DFT results

ordered Cd₀.₁₂₅Zn₀.₈₇₅Se [F4̄3m] by r2SCAN meta-GGA -> NLO coefficient d_powder 20.6 pm/V, largest second-harmonic generation d coefficient for all-parallel polarisations 28.2 pm/V, index of refraction (n) 2.539, Miller coefficient 0.128 pm/V
CaY₄S₇ [Cm] by r2SCAN meta-GGA -> NLO coefficient d_powder 3.12 pm/V, largest second-harmonic generation d coefficient for all-parallel polarisations 6.40 pm/V, Miller coefficient 0.025 pm/V
Al5C3N [P63mc] by r2SCAN meta-GGA -> NLO coefficient d_powder 4.44 pm/V, largest second-harmonic generation d coefficient for all-parallel polarisations 5.03 pm/V, Miller coefficient 0.027 pm/V